Computed values

At the r2SCAN level, Rb3CaHg2F9 in P-3m1 shows a nearest neighbours (Ca–F) of 2.21 Å, a nearest neighbours (Hg–F) of 2.27 Å and a nearest neighbours (Rb–F) of 3.12 Å. According to r2SCAN, Hf2FeIr in Fm-3m has a nearest neighbours (Hf–Fe) of 2.79 Å and a nearest neighbours (Hf–Ir) of 2.79 Å. At the r2SCAN level, CoMn3V4 in Pmmm shows a nearest neighbours (V–Co) of 2.51 Å and a nearest neighbours (V–Mn) of 2.52 Å. According to r²SCAN+U, EuCuP2O7 in P-1 has a nearest neighbours (P–O) of 1.49 Å, a nearest neighbours (Cu–O) of 2.03 Å and a nearest neighbours (Eu–O) of 2.38 Å. According to r2SCAN, CaRbCsH4 in I4mm has a nearest neighbours (Ca–H) of 2.27 Å, a nearest neighbours (Cs–H) of 3.03 Å and a nearest neighbours (Rb–H) of 3.08 Å. At the r2SCAN level, Al3LiK2F12 in R-3m shows a nearest neighbours (Al–F) of 1.75 Å, a nearest neighbours (Li–F) of 2.04 Å and a nearest neighbours (K–F) of 2.77 Å. At the r²SCAN+U level, Co2Ca3Si4O14 in C2/c shows a nearest neighbours (Si–O) of 1.60 Å, a nearest neighbours (Co–O) of 1.85 Å and a nearest neighbours (Ca–O) of 2.29 Å. According to r²SCAN+rVV10, Mg2BaCs3Br9 in P-3m1 has a nearest neighbours (Mg–Br) of 2.63 Å, a nearest neighbours (Ba–Br) of 3.08 Å and a nearest neighbours (Cs–Br) of 3.84 Å. According to r²SCAN+U, MnCdO2Cl in P21/m has a nearest neighbours (Mn–O) of 1.84 Å, a nearest neighbours (Cd–O) of 2.20 Å and a nearest neighbours (Mn–Cl) of 2.65 Å. According to r²SCAN+rVV10, Rb2ThS4H2 in C2/m has a nearest neighbours (H–S) of 1.35 Å, a nearest neighbours (Th–S) of 2.78 Å and a nearest neighbours (Rb–S) of 3.32 Å. At the r²SCAN+rVV10 level, RbLiMgPo2 in I-4m2 shows a nearest neighbours (Li–Po) of 2.89 Å, a nearest neighbours (Mg–Po) of 2.89 Å and a nearest neighbours (Rb–Po) of 3.93 Å. At the r2SCAN level, Ba2CaWO6 in I4/m shows a nearest neighbours (W–O) of 1.93 Å, a nearest neighbours (Ca–O) of 2.29 Å and a nearest neighbours (Ba–O) of 2.82 Å. According to r2SCAN, Pd5Sc2Si3 in Cmc21 has a nearest neighbours (Pd–Si) of 2.34 Å, a nearest neighbours (Sc–Si) of 2.71 Å and a nearest neighbours (Sc–Pd) of 2.82 Å. According to r2SCAN, RuMoTi2 in P4/mmm has a nearest neighbours (Ti–Ru) of 2.67 Å and a nearest neighbours (Ti–Mo) of 2.72 Å. At the r2SCAN level, IrSbSe in Pca21 shows a nearest neighbours (Ir–Se) of 2.55 Å and a nearest neighbours (Ir–Sb) of 2.60 Å. At the r²SCAN+U level, MnSrO3 in Pm-3m shows a nearest neighbours (Mn–O) of 1.90 Å and a nearest neighbours (Sr–O) of 2.69 Å.